r2SCAN gives the Co-Rh-Ir compound Co$_4$Rh$_3$Ir$_2$ [C2/m, monoclinic] a magnetic moment of 0.0 μB/atom.
r2SCAN predicts that YPd2B [P6222] has a magnetic moment of 0.0 μB/atom.
r2SCAN+rVV10 predicts that GdTeCl [P4/nmm, tetragonal] has a magnetic moment of 0.0 μB/atom.
r2SCAN gives SrMn2P2 [I4/mmm] a magnetic moment of 0.0 μB/atom.
r2SCAN+rVV10 predicts that Mg12SbTe10I [P-42m] has a magnetic moment of 0.0 μB/atom.
LDA gives the Zr-Ir compound Zr$_2$Ir [I4/mcm, tetragonal] a magnetic moment of 0.0 μB/atom.
r2SCAN gives Ca$_6$CrN$_5$ (calcium chromium nitride) [P6$_3$/mcm, hexagonal] a magnetic moment of 0.0 μB/atom.
r2SCAN gives IrScSeS$_2$ [Pnma, orthorhombic] a magnetic moment of 0.0 μB/atom.
r2SCAN predicts that the Hf-Fe-Ni compound Hf$_4$Fe$_3$Ni [Pmmm, orthorhombic] has a magnetic moment of 0.2 μB/atom.
r2SCAN predicts that Cr$_3$Hf$_3$Si$_3$H$_2$ [Pmmn, orthorhombic] has a magnetic moment of 0.0 μB/atom.
r2SCAN+rVV10 predicts that CuPuBr$_5$ (copper plutonium bromide) [C2/c, monoclinic] has a magnetic moment of 0.6 μB/atom.
r2SCAN+rVV10 gives spinel magnesium orthogermanate a magnetic moment of 0.0 μB/atom.